DFT results

formula	symmetry	functional	result
chalcopyrite CuAlS2	-	r2SCAN0	unit cell volume 295.5 Å³; number of atoms in the cell 16
InSbTe2	R3m	r²SCAN	unit cell volume (hexagonal axes, Z = 3) 409.9 Å³
Ti2Co	I4/mcm	PBEsol	unit cell volume (12 atoms) 172.1 Å³
Ag6SbPS6	R3	rSCAN	unit cell volume (hexagonal axes) 922.2 Å³; number of formula units Z 3; volume per atom 21.96 Å³
CsY7Bi2Te6	R-3m	r2SCAN+rVV10	unit cell volume (hexagonal axes, Z = 3) 1527 Å³
YbRu2P2	I4/mmm	PBEsol	unit cell volume (10 atoms) 152.2 Å³
TlBaAsS4	P21/m	r2SCAN+rVV10	unit cell volume (Z = 2) 384.7 Å³; volume per atom 27.48 Å³
CaHfBi2	C2/m	r²SCAN	unit cell volume (Z = 2) 238.1 Å³
TiVGe2Si2	F222	PBE	unit cell volume (24 atoms) 346.5 Å³
Cs8MoAs14O4	C2	r2SCAN+rVV10	unit cell volume 1818 Å³; number of atoms in the cell 54
K2LiTlI4	P2/m	r²SCAN	unit cell volume (Z = 1) 324.1 Å³
Cs2CaV4O12	P4/mmm	SevenNet-0 (machine-learned potential)	unit cell volume 353.2 Å³; number of formula units Z 1